When Ti3Al(0001) with a Sm(0001) overlayer is calculated with r2SCAN+rVV10, the ideal work of separation is 2.90 J/m², the shortest interatomic distance across the interface is 2.91 angstrom and the work function of Sm minus that of Ti3Al is -1.05 eV.
We ran r2SCAN on KPuSn2F8 [P-1] and found that its volume per atom is 18.0 A^3/atom.